First-principles data

## Ga2AlAsTe3 (Cm)
DFT (r2SCAN) results
computed least direct gap: 1.08 eV

## Pb2(AsF6)(HF2)F2 (#2)
hybrid DFT (HSE06) results
computed least direct gap: 6.23 eV
computed band gap with spin-orbit coupling: 6.03 eV
computed least direct gap with spin-orbit coupling: 6.03 eV

## Cs3IrF6 (C2/m)
hybrid DFT (HSE06) results
computed least direct gap: 4.74 eV
computed band gap with spin-orbit coupling: 4.24 eV
computed least direct gap with spin-orbit coupling: 4.28 eV

## BaAg2ZnF8 (#2)
hybrid DFT (HSE06) results
computed least direct gap: 2.87 eV

## CsKPaF6 (P-31c)
hybrid DFT (HSE06) results
computed least direct gap: 2.99 eV

## BiOF (Pbcm)
hybrid DFT (HSE06) results
computed least direct gap: 4.41 eV
computed band gap with spin-orbit coupling: 3.95 eV
computed least direct gap with spin-orbit coupling: 3.95 eV
observed: BiOF (P4/nmm): band gap 3.4 eV, band gap 3.6 eV (direct)

## SrSn4Te5 (#71)
hybrid DFT (HSE06) results
computed least direct gap: 0.74 eV
computed band gap with spin-orbit coupling: 0.49 eV
computed least direct gap with spin-orbit coupling: 0.49 eV

## C12H9ClN2O4 (#2)
r2SCAN+rVV10 results
computed least direct gap: 2.85 eV

## YBi3Cr4O12 (Pm)
hybrid DFT (HSE06) results
computed least direct gap: 3.92 eV
computed band gap with spin-orbit coupling: 3.42 eV

## NpH2Br8 (#12)
r2SCAN+rVV10 results
computed least direct gap: 1.23 eV
computed band gap with spin-orbit coupling: 1.06 eV

## KNH2SeO3 (#14)
hybrid DFT (HSE06) results
computed least direct gap: 5.97 eV
computed band gap with spin-orbit coupling: 5.92 eV

## MgBi2 (I4122)
hybrid DFT (HSE06) results
computed least direct gap: 0.63 eV